First-principles data

At the HSE06 with spin–orbit coupling level, electron carriers in Nb13CuO33 (C2/m) shows a S (900 K, doping 1e+18 cm⁻³) of -611 μV/K, a S (900 K, doping 1e+19 cm⁻³) of -413 μV/K, a S (900 K, doping 1e+20 cm⁻³) of -217 μV/K and a S (900 K, doping 1e+21 cm⁻³) of -77 μV/K. At the HSE06 with spin–orbit coupling level, p-type conduction in ZrSrSi2O7 (P21/c) (remark: The holes are so heavy that they may hop rather than move in bands, which the calculation assumes) shows a S (900 K, doping 1e+18 cm⁻³) of 788 μV/K, a S (900 K, doping 1e+19 cm⁻³) of 590 μV/K, a S (900 K, doping 1e+20 cm⁻³) of 392 μV/K and a S (900 K, doping 1e+21 cm⁻³) of 196 μV/K.